Formula & Symmetry & System & Functional & Remark & Result \\
\hline
tetragonal FeCo5(101) surface & P4/mmm & 14.3 Å slab & HSE06 & doubtful: the run may have ended in a false, metastable or unconverged electronic or spin state & density of states within about 0.2 eV of the Fermi level 0.295 states/eV per atom; spin polarisation near the Fermi level -26.59 % \\
AgSb2BiSe6 & - & 2D form & HSE06@PBE & - & theoretical smallest direct gap 1.189 eV \\